First-principles data

With optB86b-vdW, we obtain for PbMgCs$_{2}$Se$_{4}$ (I$\bar{4}$2m) a volume of the conventional unit cell of 528.2 Å³ and a number of atoms in the cell of 16. With PBEsol, we obtain for MoZr$_{2}$C$_{2}$N (P$\bar{3}$m1) a volume of the conventional unit cell (Z = 1) of 68.86 Å³. With LDA, we obtain for CuAgIn2Se4 (I-4) a volume of the conventional unit cell (Z = 2) of 401.8 Å³. Calculations on rock-salt RbF (Fm-3m) with PBE yield a volume of the conventional unit cell of 189.3 Å³ and a number of atoms in the cell of 8.